| Compound | Symmetry | Theory | Result |
|---|---|---|---|
| VNi<sub>5</sub>Rh<sub>6</sub> | Immm, no. 71 | r2SCAN meta-GGA | J<sub>s</sub> 0.55 T; spin polarisation P(E<sub>F</sub>) -44 % |
| RbCuPuTeSe<sub>2</sub> | P2<sub>1</sub>/m, no. 11 | r²SCAN+rVV10 | J<sub>s</sub> 0.28 T; spin polarisation P(E<sub>F</sub>) 86 % |
| Mn<sub>3</sub>Al<sub>4</sub>Si<sub>2</sub> | C2, no. 5 | r2SCAN meta-GGA | J<sub>s</sub> 0.069 T; spin polarisation P(E<sub>F</sub>) -32 % |
| CrCo3Ni | P-1 | r2SCAN meta-GGA | J<sub>s</sub> 0.54 T; spin polarisation P(E<sub>F</sub>) -54 % |
| PdRhO<sub>4</sub> | P2<sub>1</sub>/c, no. 14 | r2SCAN meta-GGA | J<sub>s</sub> 0.19 T; spin polarisation P(E<sub>F</sub>) -99 % |
| K2Co3F8 | C2/m | r²SCAN+U | J<sub>s</sub> 0.53 T |
| Eu3Rh | Pnma | r2SCAN meta-GGA | J<sub>s</sub> 2.08 T; spin polarisation P(E<sub>F</sub>) 36 % |
| Na<sub>3</sub>Cr<sub>2</sub>SbTe<sub>6</sub> | C2/m, no. 12 | r²SCAN+rVV10 | J<sub>s</sub> 0.21 T |